Simulation summary

## ScPt2 (space group C2/m)
r2SCAN results
shear modulus: 75.7 GPa
Young's modulus: 200 GPa
Poisson ratio: 0.32
density: 14.7 g/cm³
hydrostatic bulk modulus: 184 GPa
universal anisotropy index: 0.49